Calculated properties

La3Rh8Au in R-3m
functional: DFT-r2SCAN
shear modulus: 46.4 GPa
Young's modulus: 126 GPa
Poisson's coefficient ν: 0.36
crystallographic density D_x: 10.8 g/cm³
bulk modulus: 149 GPa
A_U: 0.78

K4Eu2UGe4O16 in P-1
functional: DFT-r2SCAN
shear modulus: 33.9 GPa
Young's modulus: 86.9 GPa
Poisson's coefficient ν: 0.28
crystallographic density D_x: 4.67 g/cm³
bulk modulus: 65.0 GPa
A_U: 0.26

NiSb2O4 in P42/mbc
functional: r²SCAN+U
shear modulus: 22 GPa
Young's modulus: 59 GPa

Cd(SO₂)₂(AsF₆)₂ in #43
functional: DFT-r2SCAN
shear modulus: 9.9 GPa
Young's modulus: 24.8 GPa
Poisson's coefficient ν: 0.25
crystallographic density D_x: 3.58 g/cm³
bulk modulus: 15.7 GPa
A_U: 0.64

YMnCoC₂ in #119
functional: DFT-r2SCAN
shear modulus: 64.2 GPa
Young's modulus: 170 GPa
Poisson's coefficient ν: 0.33
crystallographic density D_x: 6.59 g/cm³
bulk modulus: 163 GPa
A_U: 1.3

HfSi₂O₆ in #15
functional: DFT-r2SCAN
shear modulus: 56 GPa
Young's modulus: 139 GPa

TlZrF₅ in #14
functional: DFT-r2SCAN
shear modulus: 18.8 GPa
Young's modulus: 50.0 GPa
Poisson's coefficient ν: 0.33
crystallographic density D_x: 6.18 g/cm³
bulk modulus: 45.8 GPa
A_U: 9.0
experimental value: density 6.12 g/cm³ (single crystal)

C₁₆H₁₀Cl₄O₆Zn in #2
functional: r²SCAN+rVV10
shear modulus: 6.2 GPa
Young's modulus: 16.4 GPa
Poisson's coefficient ν: 0.32
crystallographic density D_x: 1.94 g/cm³
bulk modulus: 14.8 GPa
A_U: 1.8

V₂Fe₄Al₃ in #164
functional: DFT-r2SCAN
shear modulus: 93.7 GPa
Young's modulus: 231 GPa
Poisson's coefficient ν: 0.23
crystallographic density D_x: 6.06 g/cm³
bulk modulus: 144 GPa
A_U: 1.0

CaLa2Bi2 in P4/mbm
functional: r²SCAN+rVV10
shear modulus: 32.6 GPa
Young's modulus: 80.4 GPa
Poisson's coefficient ν: 0.23
crystallographic density D_x: 7.24 g/cm³
bulk modulus: 49.9 GPa
A_U: 0.07

Fe₅Ni₇ in #12
functional: r²SCAN+rVV10
shear modulus: 72 GPa
Young's modulus: 194 GPa

Pd3AuSb6Te2 in R-3
functional: DFT-r2SCAN
shear modulus: 36 GPa
Young's modulus: 95 GPa

Ti₄Hg₂N in #227
functional: r²SCAN+rVV10
shear modulus: 55 GPa
Young's modulus: 146 GPa

NbNi₂Zn in #225
functional: DFT-r2SCAN
shear modulus: 52.0 GPa
Young's modulus: 143 GPa
Poisson's coefficient ν: 0.38
crystallographic density D_x: 8.86 g/cm³
bulk modulus: 196 GPa
A_U: 1.3

Zr3Co8Ir in R3m
functional: DFT-r2SCAN
shear modulus: 60.8 GPa
Young's modulus: 164 GPa
Poisson's coefficient ν: 0.35
crystallographic density D_x: 9.63 g/cm³
bulk modulus: 182 GPa
A_U: 0.24

Co₅CuGa₄ in #123
functional: DFT-r2SCAN
shear modulus: 79.3 GPa
Young's modulus: 206 GPa
Poisson's coefficient ν: 0.30
crystallographic density D_x: 9.02 g/cm³
bulk modulus: 173 GPa
A_U: 1.4

SmN (samarium nitride) in #225
functional: DFT-r2SCAN
shear modulus: 114 GPa
Young's modulus: 275 GPa

SrAg₆Si₂ in #123
functional: DFT-r2SCAN
shear modulus: 32.9 GPa
Young's modulus: 87.4 GPa
Poisson's coefficient ν: 0.33
crystallographic density D_x: 7.69 g/cm³
bulk modulus: 85.7 GPa
A_U: 1.2

Mg5Ag6Ge in Immm
functional: DFT-r2SCAN
shear modulus: 22.3 GPa
Young's modulus: 60.6 GPa
Poisson's coefficient ν: 0.36
crystallographic density D_x: 6.51 g/cm³
bulk modulus: 72.7 GPa
A_U: 10

Sr₁₂Au₆In in #204
functional: DFT-r2SCAN
shear modulus: 7.9 GPa
Young's modulus: 21.0 GPa
Poisson's coefficient ν: 0.34
crystallographic density D_x: 5.65 g/cm³
bulk modulus: 21.5 GPa
A_U: 1.0

C₂₄H₃₂CuN₈O₄S₂ in #2
functional: r²SCAN+rVV10
shear modulus: 8.3 GPa
Young's modulus: 21.3 GPa
Poisson's coefficient ν: 0.28
crystallographic density D_x: 1.57 g/cm³
bulk modulus: 15.6 GPa
A_U: 1.3

YPdAl₄Ge₂ in #166
functional: DFT-r2SCAN
shear modulus: 55.6 GPa
Young's modulus: 139 GPa
Poisson's coefficient ν: 0.25
crystallographic density D_x: 4.80 g/cm³
bulk modulus: 91.7 GPa
A_U: 0.23

TiVIr₂ in #63
functional: DFT-r2SCAN
shear modulus: 115 GPa
Young's modulus: 300 GPa
Poisson's coefficient ν: 0.30
crystallographic density D_x: 14 g/cm³
bulk modulus: 253 GPa
A_U: 0.25

Na4BeAlSi4O12Cl in I-4
functional: DFT-r2SCAN
shear modulus: 36.2 GPa
Young's modulus: 90.8 GPa
Poisson's coefficient ν: 0.25
crystallographic density D_x: 2.36 g/cm³
bulk modulus: 61.7 GPa
A_U: 0.21
experimental value: density 2.4 g/cm³ (tugtupite, from specific gravity, natural massive material), bulk modulus 62 GPa (tugtupite)